Calculated properties

Crystal; Space group; Functional; Colour CIELAB (L*); Colour CIELAB (a*); Colour CIELAB (b*); Colour CIELAB (C*)
Ca2AgAuP2; P-6m2; DFT-r2SCAN; 74; -5; 1; 5
YRh6Zn5; Immm; DFT-r2SCAN; 77; 1; 2; 3
Cr3Mn; Immm; DFT-r2SCAN; 70; 3; -6; 7
SrPt5Ga2; Immm; DFT-r2SCAN; 81; 0.00; -2; 2